DFT results

Task: estimate the GGA-PBE result for WTiC in R3m.
Answer: unit-cell volume (hexagonal axes) 114.9 Å³ and number of atoms in the cell 9

Task: estimate the rev-vdW-DF2 result for AuCuBr6 in R-3.
Answer: unit-cell volume (hexagonal axes, Z = 3) 631.9 Å³

Task: estimate the PET-OMat-S (machine-learned potential) result for LaMnCoGe2 in I-4m2.
Answer: unit-cell volume (Z = 2) 180.4 Å³

Q: What does HISS give for Mn2Li3Au3 in Pmmm (remark: not the ground state)?
A: The unit-cell volume is 134.4 Å³ and the number of formula units Z is 1.

Q: What does r²SCAN give for HoBeGe in P63/mmc?
A: The unit-cell volume is 105.7 Å³ and the number of atoms in the cell is 6.

Q: What does r²SCAN+D3(BJ) give for Be3La2P4 in P-6m2?
A: The unit-cell volume is 198.2 Å³ and the number of formula units Z is 1.

Task: estimate the GGA-PBE result for PbCdSSe in Pmm2.
Answer: unit-cell volume (Z = 1) 109.6 Å³

Task: estimate the MACE-MPA-0 (machine-learned potential) result for Ag4CoAl5 in P4/mmm.
Answer: unit-cell volume (10 atoms) 155.5 Å³

Q: What does rev-vdW-DF2 give for HgSnS2 in P-6m2?
A: The unit-cell volume (Z = 2) is 244.3 Å³.

Q: What does r²SCAN give for MgOsSn4 in I4/mcm?
A: The unit-cell volume is 518.6 Å³, the number of atoms in the cell is 24 and the volume per atom is 21.61 Å³.

Task: estimate the r²SCAN result for BaZn2F6 in P-31m.
Answer: unit-cell volume (Z = 1) 139.0 Å³

Q: What does HSEsol give for Sb2O3 in Fd-3m?
A: The unit-cell volume is 1368 Å³, the number of atoms in the cell is 80 and the volume per atom is 17.10 Å³.